Compound	Symmetry	Functional	Result
Al5CuNi4	P4/mmm	rSCAN	volume of the conventional unit cell 119.1 Å³; number of formula units Z 1; volume per atom 11.91 Å³
Magnéli phase O7Ti4	-	r2SCAN+D3	volume of the conventional unit cell (Z = 2) 229.9 Å³
Se2SnTa	C2	DFT (r2SCAN)	volume of the conventional unit cell (16 atoms) 383.7 Å³
Cl4Cr2NiS2	P-1	DFT (r2SCAN)	volume of the conventional unit cell (Z = 1) 189.3 Å³
N3NbTiZr	P312	HISS	volume of the conventional unit cell 129.9 Å³; number of atoms in the cell 12
As3Y4	R-3m	rev-vdW-DF2	volume of the conventional unit cell (hexagonal axes) 552.5 Å³; number of atoms in the cell 21
ClLuO	P4/nmm	SevenNet-l3i5 (machine-learned potential)	volume of the conventional unit cell (6 atoms) 114.5 Å³
KLaO6TiZr	P2/m	PET-OMat-S (machine-learned potential)	volume of the conventional unit cell 132.8 Å³; number of atoms in the cell 10
F6NaSn2Tl	R3	r2SCAN+rVV10	volume of the conventional unit cell (hexagonal axes) 572.7 Å³; number of atoms in the cell 30; volume per atom 19.09 Å³
hcp Ba	-	DFT (PBEsol)	volume of the conventional unit cell (2 atoms) 115.8 Å³; volume per atom 57.89 Å³
Ca2AuBi	Cmcm	DFT (PBE)	volume of the conventional unit cell (16 atoms) 451.5 Å³
BaFeNiP2O8	R3	DFT (r2SCAN)	volume of the conventional unit cell (hexagonal axes, Z = 3) 472.9 Å³; volume per atom 12.13 Å³
HfO5W	I4mm	DFT (PBEsol)	volume of the conventional unit cell 268.5 Å³; number of formula units Z 2
orthorhombic N2SiZn	Pna21	r2SCAN+rVV10	volume of the conventional unit cell (16 atoms) 163.7 Å³
BeS2Zn	I-42d	PET-MAD-S 1.6 (machine-learned potential)	volume of the conventional unit cell 269.5 Å³; number of formula units Z 4
rock-salt HgS	Fm-3m	DFT (PBE)	volume of the conventional unit cell (Z = 4) 174.2 Å³